First-principles data

According to PBEsol, triclinic Sn2Ge3C5Si2 in No. 1 has a unit-cell volume (Z = 1) of 173.4 Å³. According to r2SCAN+rVV10, orthorhombic K5AuSb2 in No. 59 has a unit cell volume of 583.2 Å³ and a number of atoms in the cell of 16. At the PBEsol level, orthorhombic In4BAs5 in No. 44 shows a cell volume V (Z = 2) of 494.0 Å³. According to optB86b-vdW, rock salt strontium monosulfide in No. 225 has a unit-cell volume (Z = 4) of 216.2 Å³ and a volume per atom of 27.03 Å³.